Q: What does r²SCAN, intrinsic part, bands filled at 300 K give for Ga5Ta10GeC2 (space group Pmma)?
A: The σ_SH (r2SCAN, spin ∥ spin current) is 44 ħ/e S/cm and the intrinsic spin Hall conductivity calculated with r²SCAN is -1518 ħ/e S/cm.